First-principles data

Compound & Symmetry & Case & Functional & Remark & Result & experiment \\
\hline
RbPbBi & P63mc & - & DFT-PBEsol & - & ΔEf -0.23 eV/atom & - \\
Ru3FeZr4 & P4/mmm & - & DFT-r2SCAN & - & mean-field ordering temperature 624 K; θCW 622 K & - \\
post-perovskite CoNaF3 & - & - & r2SCAN+U & - & K/G 2.35; longitudinal acoustic velocity 5.25 km/s; shear sound velocity 2.74 km/s; Debye-averaged speed of sound 3.06 km/s; θ_Debye 405 K; minimum lattice thermal conductivity 1.2 W/m·K & - \\
C28H26Cu2N6S4 & P-1 & - & r2SCAN+rVV10 & - & c-axis hole mass mh,c 1.1 m₀ & - \\
Rh5Nb & Cmmm & (100) face, 3.8 Å slab & v2-sregTM & - & E_vac − EF 4.86 eV & - \\
Y2MgSe4 & Fd-3m & Ca on Y's site & r2SCAN+rVV10 with HSE06 band edges & further charges may be stable & (-/0) level relative to the valence band maximum 0.31 eV; (-/0) level's depth below the conduction band minimum 1.86 eV & - \\
NiMoV2 & P4/mmm & - & DFT-r2SCAN & - & magnetic moment 0.41 Bohr magnetons per atom & - \\
C16H19ClFN & P-1 & - & r2SCAN+rVV10 shifted to the HSE06 gap & - & zero-frequency electronic refractive index 1.71; high-frequency dielectric constant ε∞ 2.92; refractive index at 589 nm 1.74; zero-frequency electronic birefringence Δn(0) 0.193; birefringence at 589 nm 0.213; Abbe coefficient 29 & - \\
Zr3O3N2 & Cmc21 & calculated at 300 K & DFT-r2SCAN & - & percentage ratio of third-order to harmonic forces under classical thermal sampling 13; percentage contribution of four-phonon processes to the scattering of heat-carrying phonons 7; coherences' conductivity κC as a percentage of total lattice thermal conductivity 4 & - \\
VCe2Tl3Se6 & C2/m & - & r2SCAN+rVV10 & - & principal component of the electric field gradient at the vanadium site -2.16 ×10²¹ V/m²; asymmetry parameter η of the V EFG tensor 0.31; magnitude of CQ(V) 2.72 MHz; highest V NQR frequency 0.577 MHz & - \\
CuBaO2 & Cmcm & - & DFT-r2SCAN & - & G 32.1 GPa; elastic modulus 85.0 GPa; Poisson ratio (ν) 0.32; mass density 5.97 g/cm^3; B 79.5 GPa; universal elastic anisotropy (AU) 1.4 & CuBaO2 (Im-3m): bulk modulus 114 GPa \\
FePd14Al & P4/mmm & - & DFT-r2SCAN & - & density of electronic states at εF 0.95 per eV per atom & - \\
Ga3AuAg4 & I4/mmm & - & DFT-r2SCAN & - & bulk modulus B0 94 GPa & - \\
Cr2Ru & Fd-3m & - & DFT-PBEsol & - & ΔEf 0.03 eV/atom & - \\
CoTi2As & P21/m & - & DFT-r2SCAN & - & orbital-resolved DOS at EF for Ti 3d (eV⁻¹ per Ti atom) 0.81; orbital-resolved DOS at EF for Co 3d (eV⁻¹ per Co atom) 0.59; orbital-resolved DOS at EF for As 4s (eV⁻¹ per As atom) 0.008; orbital-resolved DOS at EF for As 4p (eV⁻¹ per As atom) 0.12 & - \\
BaBSe3 & P21/c & - & r2SCAN+rVV10 & - & dNN(B–Se) 1.91 angstrom; dNN(Ba–Se) 3.32 angstrom & - \\